{"formula": "monoclinic Hf2TiNi4As4", "sg": "#6", "xc": "r2SCAN", "conventional cell volume (Z = 1) [Å³]": 169.3}
{"formula": "ZrSnPt6", "sg": "Fm-3m", "xc": "PBEsol", "unit cell volume [Å³]": 513.0, "number of atoms in the cell": 32}
{"formula": "naquite (FeSi)", "xc": "LDA", "unit cell volume (Z = 4) [Å³]": 83.96, "volume per atom [Å³]": 10.50}
{"formula": "Pt2AgSn", "sg": "Fm-3m", "xc": "PET-MAD-S 1.6 (machine-learned potential)", "volume of the unit cell [Å³]": 272.3, "number of atoms in the cell": 16}